With r2SCAN+rVV10 shifted to the HSE06 gap, we obtain for Rb8As2Te (Immm, No. 71) a RI at 589 nm (along a) of 2.79, a refractive index along the b axis at 589 nm of 2.64 and a real part of the refractive index for E ∥ c at 589 nm of 2.77.
Calculations on Tl2Ni2O5 (P4/mmm) with r2SCAN+U yield a ħω_p of 3.73 eV, a root-mean-square Fermi velocity of 4.81 ×10⁵ m/s, a ρλ of 17.9 ×10⁻¹⁶ Ω m², a smallest intraband plasma frequency of 0.98 eV, a maximum plasma frequency of 4.51 eV and a product of resistivity and electron mean free path along the most favourable axis of 12.3 ×10⁻¹⁶ Ω m².
With HSE06 with spin–orbit coupling, we obtain for In0.9375Ga0.0625As/AlSb on AlAs0.25Sb0.75(001) a band offset CBM(AlSb) − CBM(In0.9375Ga0.0625As) of 1.30 eV, a band offset VBM(In0.9375Ga0.0625As) − VBM(AlSb) of -0.273 eV, a calculated energy gap of In0.9375Ga0.0625As of 0.321 eV and a calculated energy gap of AlSb of 1.34 eV.
With DFT (r2SCAN), we obtain for Sc4NCl5 (C2/m, No. 12) a minimum Sc–N interatomic distance of 2.14 Å and a minimum Sc–Cl interatomic distance of 2.53 Å.
With r2SCAN with spin–orbit coupling, we obtain for p-type carriers in Te3Se4 (C2/m, No. 12) (remark: The undoped crystal's own electrons and holes change the coefficient by 10 μV/K or more up to 10²¹ per cm³ at 300 K, up to 10²¹ at 600 K and up to 10²¹ at 900 K, and the second set's often at heavier doping and lower temperature too. Those values, of which some even have their sign reversed, hang on the overlap, and on giving electrons and holes the same relaxation time. r2SCAN can close a real gap. HSE06 gives these bands no gap) a S (300 K, doping 1e+18 cm⁻³) of 0 μV/K, a S (300 K, doping 1e+19 cm⁻³) of 0 μV/K, a S (300 K, doping 1e+20 cm⁻³) of -1 μV/K and a S (300 K, doping 1e+21 cm⁻³) of -6 μV/K.
Calculations on Cs2TlCd2Cl7 (I4/mmm, No. 139) with r2SCAN+rVV10 yield an atomic volume of 30 A^3/atom.
With r2SCAN+rVV10, we obtain for the (001) surface plane of chlorotrifluorosilane (SiClF3) (P21, No. 4) a surface energy γ of 0.1 J/m².
With DFT (r2SCAN), we obtain for Sc6SeO12 (R-3, No. 148) a formation energy relative to the convex hull of 2 meV atom⁻¹, an E_coh per atom of 6.40 eV/atom and a ρ of 4.32 g cm⁻³.
With DFT (r2SCAN), we obtain for Y2MgZn4Al3 (P-4m2, No. 115) a bare conduction-electron plasma energy Ep of 5.05 eV, a lowest principal unscreened plasma frequency of 4.85 eV, a lowest plasmon energy ħω_pl of 13.20 eV, a Q_LSP (−ε′/ε″) at 633 nm of 0.00, a solar-weighted absorptance of an optically thick sample of 40 % and a light transmittance τv of a 10 nm layer of 20 %.
Calculations on BaAg4Br6 (I-42m, No. 121) with r2SCAN+rVV10 yield a main component Vzz of the EFG tensor at Ag of -5.21 ×10²¹ V/m², an EFG asymmetry parameter η at the Ag site of 0.67, a main component Vzz of the EFG tensor at Ba of 1.51 ×10²¹ V/m², an EFG asymmetry parameter η at the Ba site of 0.00, an absolute value of eQV_zz/h at the barium nucleus of 8.60 MHz and a highest-frequency Ba NQR line of 4.30 MHz.
With HSE06 with spin–orbit coupling, we obtain for negative charge carriers (e⁻) in Sr2ZnSbP (Cmc21, No. 36) a S (300 K, doping 1e+18 cm⁻³) of -490 μV/K, a S (300 K, doping 1e+19 cm⁻³) of -294 μV/K, a S (300 K, doping 1e+20 cm⁻³) of -112 μV/K and a S (300 K, doping 1e+21 cm⁻³) of -15 μV/K.
With r2SCAN+U, we obtain for V2SiO4 (Pnma, No. 62) a largest magnetic moment from the spin density integrated over an atomic sphere of 2.27 Bohr magnetons, an avg. spin splitting (VBM − 1 eV to VBM) of 0.002 eV, a mean spin-splitting energy over the first 1 eV of the unoccupied bands of 0.007 eV and an energy of the lowest competing magnetic order relative to the lowest altermagnetic order of 0.1 meV per magnetic atom.
Calculations on Ca3AlO (Pm-3m, No. 221) with SOGGA yield a formation enthalpy of -1.3 eV/atom.
With r2SCAN+rVV10, we obtain for C10H20O2 (P21) a formation enthalpy of -0.3 eV/atom.
Calculations on Zr2Cu2GeSiSb2 (P-4m2, No. 115) with PET-MAD-S 1.6 (machine-learned potential) yield a formation enthalpy of -0.5 eV/atom.
With r2SCAN+rVV10, we obtain for CrMo2O8 (P-3m1, No. 164) (lattice fixed to that of WMo2O8) an avg. NN distance rNN of 1.773 Å and an average of the 6 shortest interatomic distances from the Cr site of 1.896 Å.
With DFT (r2SCAN), we obtain for KC3O4N3 (C2/m, No. 12) a ρ of 2.17 g cm⁻³, a formation energy with respect to competing phases of 698 meV atom⁻¹ and an E_coh per atom of 4.78 eV/atom.
Calculations on a Pd5B2(201) (C2/c) contact to TeO3(10-11) (R-3c) with r2SCAN+rVV10 with HSE06 band edges (remark: this method failed a lab check: a barrier's change between two metals on one substrate) yield a Schottky barrier height for electrons of -0.22 eV and a Schottky barrier height for holes of 3.36 eV.
With r2SCAN+U, we obtain for Ra2HoCu2CoO7 (Pmmm, No. 47) a minimum Co–O interatomic distance of 1.80 Å, a minimum Cu–O interatomic distance of 1.94 Å, a minimum Ho–O interatomic distance of 2.39 Å and a minimum Ra–O interatomic distance of 2.78 Å.
With r2SCAN+D3(BJ), we obtain for W2S3Se (P3m1, No. 156) a calculated smallest direct gap of 1.466 eV.
Calculations on the (101) Ti5Fe4Ga surface (P4/mmm, No. 123) (5.7 Å thick film) with r2SCAN+rVV10 yield a density of states within about 0.2 eV of the Fermi energy of 0.836 states/eV per atom.
With r2SCAN+U+rVV10, we obtain for Tl2Mn3Cl8 (C2/m) (at 300 K) a frequency ω at which the normalized cumulative κL reaches 50% of 23 cm^-1 and a frequency ω at which the normalized cumulative κL reaches 90% of 102 cm^-1.
With LAK, we obtain for IrGe2 (Fm-3m, No. 225) an atomic volume of 18 A^3/atom.
Calculations on CaSc2MoO6 (P1) with hybrid DFT (HSE06) yield a largest sphere-integrated Mo moment magnitude of 1.08 Bohr magnetons.